Simulation summary

Hf₂ZrPt₃Zn₃ (Amm2, No. 38)
functional: r2SCAN
unit cell volume: 308.8 Å³
number of formula units Z: 2

Li₅RuO₄ (C2/m, No. 12)
functional: LDA
unit cell volume: 194.0 Å³
number of atoms in the cell: 20
volume per atom: 9.701 Å³

MgZrRhIn (F4̄3m, No. 216)
functional: r²SCAN+rVV10
cell volume: 284.5 Å³
number of atoms in the cell: 16
volume per atom: 17.78 Å³

Mo₈SiGe₃ (P422, No. 89)
functional: MACE-MPA-0 (machine-learned potential)
unit cell volume (12 atoms): 177.9 Å³

FeCoPd₄Cu₁₀ (C2/m, No. 12)
functional: PET-OMat-S (machine-learned potential)
volume of the unit cell: 411.8 Å³
number of atoms in the cell: 32

CsCo₂PuCl₈ (R32, No. 155)
functional: r²SCAN+U+rVV10
volume of the unit cell (hexagonal axes): 1011 Å³
number of atoms in the cell: 36

wurtzite GaN (P6₃mc, No. 186)
functional: PBE
unit cell volume (4 atoms): 47.06 Å³

AlB₃Sb₃As (Pm, No. 6)
functional: SevenNet-l3i5 (machine-learned potential)
unit cell volume (Z = 1): 155.4 Å³
volume per atom: 19.42 Å³

AsOF (Cc, No. 9)
functional: r²SCAN+D3(BJ)
volume of the unit cell (12 atoms): 194.5 Å³
volume per atom: 16.21 Å³

Sc3FeO6 (R-3)
functional: PBEsol
remark: not the ground state
volume of the conventional unit cell (hexagonal axes, 60 atoms): 681.4 Å³

Hf₂ZrN (Cmmm, No. 65)
functional: r2SCAN
cell volume V (8 atoms): 141.2 Å³

orthorhombic tridymite (SiO2) (C2221)
functional: MACE-MPA-0 (machine-learned potential)
conventional cell volume: 379.3 Å³
number of atoms in the cell: 24

Bi₁₆Sc₁₅AsO₄₈ (R3, No. 146)
functional: r²SCANh
cell volume V (hexagonal axes): 3331 Å³
number of formula units Z: 3

MgScAlO₄ (R3m, No. 160)
functional: rigid-ion Morse (force field)
volume of the conventional unit cell (hexagonal axes, 21 atoms): 225.9 Å³

SrScCl5 (P21/c)
functional: r2SCAN
volume of the conventional unit cell: 811.7 Å³
number of formula units Z: 4

NbS₂ (P6₃/mmc, No. 194)
functional: PBE+D3(BJ)
volume of the unit cell (6 atoms): 108.5 Å³